Computed values

Task: estimate the r²SCAN shifted to the HSE06 gap result for Ag2SnTeO6 (C2/m, #12).
Answer: refractive index at long wavelengths 2.28, electronic permittivity 5.18, refractive index at 589 nm 2.58, birefringence at long wavelengths 0.121, birefringence at 589 nm 0.274 and onset of direct absorption at 1 per μm 1.80 eV